| crystal | symmetry | case | functional | electronic heat capacity coefficient γ [mJ/(mol K²)] |
|---|---|---|---|---|
| YNiAl3 | Pnma | - | PBEsol+DMFT | 4.865 |
| Co2NiAl3 | P4/mmm | - | PBEsol+DMFT | 12.468 |
| Ni3Bi | Fmmm | - | PBEsol+DMFT | 12.692 |
| Ta2NbAl9 | Fmmm | - | PBEsol+DMFT | 4.38 |
| V2SnO6 | P-31m | - | PBEsol+DMFT | 55.224 |
| Ni5Al3 | Cmmm | - | PBEsol+DMFT | 12.376 |
| MgTiGa2 | P4/mmm | +1.6% uniaxial strain along [001] | PBEsol+DMFT | 4.384 |
| Ta5Rh | C2/m | - | PBEsol+DMFT | 8.280 |
| Mn7Os | I4/mmm | - | PBEsol+DMFT | 57.864 |
| Ni3GaC | R-3m | - | PBEsol+DMFT | 5.710 |
| Ru2Hf2C3 | C2/m | +0.75% uniaxial strain along [001] | PBEsol+DMFT | 9.597 |
| MnFe2Ni | P4/mmm | - | PBEsol+DMFT | 40.04 |
| Mo2GaC | P63/mmc | on the lattice of Hf2GaC | PBEsol+DMFT | 8.664 |
| Zr2TiGe2 | P4/mbm | - | PBEsol+DMFT | 14.655 |
| Hf3VTe8 | R-3m | - | PBEsol+DMFT | 46.25 |
| YNiB2 | Amm2 | - | PBEsol+DMFT | 6.792 |
| ZrNiGa | P63/mmc | - | PBEsol+DMFT | 8.094 |
| D019 MoCo3 | - | - | PBEsol+DMFT | 17.736 |
| NbW4S9Te | R3m | - | PBEsol+DMFT | 7.09 |
| RuIr3 | Pm-3m | - | PBEsol+DMFT | 8.940 |
| ZrTiGe | P4/nmm | - | PBEsol+DMFT | 7.527 |
| WMn2Ga | P4/mmm | (110) surface, 4.2 Å film | PBEsol+DMFT | 60.80 |
| Ti2NiGa | P4/mmm | - | PBEsol+DMFT | 10.372 |
| YTiAg4 | Cmmm | - | PBEsol+DMFT | 24.888 |